Computed values

crystal; symmetry; functional; result
CsSn2Te4Tl; I222, #23; r2SCAN+rVV10; cell volume (16 atoms) 590.6 Å³
Li2O3(O2); Cm; r2SCAN meta-GGA; "unit cell volume 137.1 Å³; number of formula units Z 2"
Ni3CuAs2Se2; P-3m1; r2SCAN meta-GGA; "unit cell volume (8 atoms) 120.7 Å³; volume per atom 15.09 Å³"
CdIn2GeO4; P-3m1; PBE+D3(BJ); "unit cell volume 123.0 Å³; number of formula units Z 1"
AgCuSc; I4mm, #107; HSE06 hybrid DFT; "unit cell volume 102.6 Å³; number of atoms in the cell 6"
MnPdF4; I-4m2; r2SCAN+U; "conventional cell volume 178.9 Å³; number of atoms in the cell 12; volume per atom 14.91 Å³"
BaPdGe3; I4mm; r2SCAN meta-GGA; "cell volume V 218.0 Å³; number of atoms in the cell 10"
C3H6CrN2O6; P21/m; rVV10; unit cell volume (Z = 2) 366.8 Å³
C2CaCoFe; I-4m2, #119; HISS; unit cell volume (Z = 2) 113.3 Å³
InGaPSb; I-4m2; PBEsol+D3; "unit-cell volume 861.4 Å³; number of formula units Z 8"
AlInP2; P-4m2, #115; SevenNet-0 (machine-learned potential); "unit cell volume 186.9 Å³; number of formula units Z 2; volume per atom 23.37 Å³"
Ge2Ti2Te5; P-3m1; rev-vdW-DF2; unit cell volume (Z = 1) 232.5 Å³
In2MgO6Sn; R3, #146; OFR2; "conventional cell volume (hexagonal axes) 358.7 Å³; number of atoms in the cell 30"
MgNiO2; P4/mmm; r2SCAN+rVV10; unit cell volume (Z = 1) 36.56 Å³
AsHfNZn; Pmmn, #59; r2SCAN meta-GGA; "volume of the conventional unit cell 138.8 Å³; number of atoms in the cell 8"
Sc3CrO6; R-3; r2SCAN+U; "unit cell volume (hexagonal axes) 681.6 Å³; number of atoms in the cell 60; volume per atom 11.36 Å³"